DFT results

| crystal | space group | method | result |
|---|---|---|---|
| MnNb2O6 | Pbcn | r2SCAN+U | average atomic basin volume of manganese from Bader analysis 9.7 Å3; average atomic basin volume of niobium from Bader analysis 9.3 Å3; average atomic basin volume of oxygen from Bader analysis 13.0 Å3 |
| Ti4ZnGaN2 | P-6m2 | r2SCAN | average atomic basin volume of titanium from Bader analysis 9.9 Å3; average atomic basin volume of zinc from Bader analysis 20.5 Å3; average atomic basin volume of gallium from Bader analysis 20.8 Å3; average atomic basin volume of nitrogen from Bader analysis 11.3 Å3 |
| RbUTaS6 | P312 | r2SCAN+rVV10 | average atomic basin volume of rubidium from Bader analysis 29.4 Å3; average atomic basin volume of uranium from Bader analysis 17.3 Å3; average atomic basin volume of tantalum from Bader analysis 11.9 Å3; average atomic basin volume of sulfur from Bader analysis 32.7 Å3 |
| Ba5AgIn2 | I4/mcm | r2SCAN | average atomic basin volume of barium from Bader analysis 39.2 Å3; average atomic basin volume of silver from Bader analysis 57.7 Å3; average atomic basin volume of indium from Bader analysis 52.0 Å3 |
| NdNi4B | P6/mmm | r2SCAN | average atomic basin volume of neodymium from Bader analysis 17.3 Å3; average atomic basin volume of nickel from Bader analysis 12.6 Å3; average atomic basin volume of boron from Bader analysis 7.8 Å3 |
| YCo2Rh2B4 | P42mc | r2SCAN | average atomic basin volume of yttrium from Bader analysis 13.0 Å3; average atomic basin volume of cobalt from Bader analysis 10.8 Å3; average atomic basin volume of rhodium from Bader analysis 14.6 Å3; average atomic basin volume of boron from Bader analysis 8.3 Å3 |
| C20H24Cl6Sn2 | P-1 | r2SCAN+rVV10 | average atomic basin volume of tin from Bader analysis 16.7 Å3; average atomic basin volume of carbon from Bader analysis 10.0 Å3; average atomic basin volume of hydrogen from Bader analysis 6.5 Å3; average atomic basin volume of chlorine from Bader analysis 33.1 Å3 |
| Li2OsO4 | P-1 | r2SCAN | average atomic basin volume of lithium from Bader analysis 3.1 Å3; average atomic basin volume of osmium from Bader analysis 10.4 Å3; average atomic basin volume of oxygen from Bader analysis 14.1 Å3 |
| YMgRh2Si2 | P-3m1 | r2SCAN | average atomic basin volume of yttrium from Bader analysis 15.9 Å3; average atomic basin volume of magnesium from Bader analysis 4.8 Å3; average atomic basin volume of rhodium from Bader analysis 21.6 Å3; average atomic basin volume of silicon from Bader analysis 18.3 Å3 |
| Y2ScAu6 | C2/m | r2SCAN | average atomic basin volume of yttrium from Bader analysis 14.1 Å3; average atomic basin volume of scandium from Bader analysis 11.0 Å3; average atomic basin volume of gold from Bader analysis 24.0 Å3 |
| Y8RhZn2 | C2/m | r2SCAN | average atomic basin volume of yttrium from Bader analysis 22.0 Å3; average atomic basin volume of rhodium from Bader analysis 43.0 Å3; average atomic basin volume of zinc from Bader analysis 37.2 Å3 |
| Mg6AuSn2 | Immm | r2SCAN | average atomic basin volume of magnesium from Bader analysis 8.2 Å3; average atomic basin volume of gold from Bader analysis 54.8 Å3; average atomic basin volume of tin from Bader analysis 58.2 Å3 |